At the HSEsol level, the (100) facet of As<sub>2</sub>O<sub>8</sub>SiSr (C2/m, no. 12) (3.9 Å thick layer) shows a VBM depth below vacuum of 6.6 eV.
According to TM, the (11-20) facet of CdInSSb (R3m, no. 160) (8.8 Å thick layer) has a VBM depth below vacuum of 5.2 eV.